TiTa3CoOs3Sb4 (#160) by r2SCAN => volume of the conventional unit cell (hexagonal axes, 36 atoms) 688.0 Å³
AuCu4 (I4/mmm) by PET-MAD-S 1.6 (machine-learned potential) => cell volume V (10 atoms) 127.0 Å³